First-principles data

* NiSb2Te5 (R-3): r2SCAN+rVV10 magnetic moment 0.00 μB/formula unit
* Co3Ni3Cu (Cm, no. 8): r²SCAN (remark: another spin order may be lower) magnetic moment 7.57 μB/formula unit